Calculated properties

We ran HSE06 on a $\mathrm{F_{O}}$ center in Ba$_2$MgGe$_2$O$_7$ (space group P$\bar{4}$2$_1$m, No. 113) (site 4e at 0.36 0.86 0.73) and found that its (-1/+1) defect level above the top of the valence band is 3.99 eV and its (-1/+1) defect level below the bottom of the conduction band is 1.53 eV.
We ran r²SCAN+rVV10 on the (110) surface of RbTlGa2Te3 (space group C2/m) and found that its surface energy is 0.4 J/m^2.
When BaCaNiF$_6$ (space group P$\bar{3}$1c, No. 163) is calculated with r²SCAN+U, the average volume of barium atoms by Bader partitioning is 26.5 Å^3, the average volume of calcium atoms by Bader partitioning is 11.7 Å^3, the average volume of nickel atoms by Bader partitioning is 8.9 Å^3 and the average volume of fluorine atoms by Bader partitioning is 16.9 Å^3.
We ran r²SCAN+rVV10 on InGeS$_3$ (space group P$\bar{3}$1m, No. 162) (at 300 K) and found that its frequency at 50% cumulative lattice thermal conductivity is 39 cm^-1 and its frequency at 90% cumulative lattice thermal conductivity is 101 cm^-1.